Calculated properties

## Nb2PdSn (Immm)
r2SCAN results
intraband plasma frequency: 5.21 eV
Fermi-surface rms average of v_F: 5.01 ×10⁵ m/s
ρ_0 × λ: 10.1 ×10⁻¹⁶ Ω m²
min. plasma freq.: 3.43 eV
max. plasma freq.: 6.08 eV
ρλ product along the best axis: 7.51 ×10⁻¹⁶ Ω m²